DFT results

MgV2O6 (magnesium metavanadate) (C2/m), -2.4% biaxial strain in the (010) plane by DFT-HSE06 → softest optical mode frequency at q = 0 (negative if unstable) 102.2 1/cm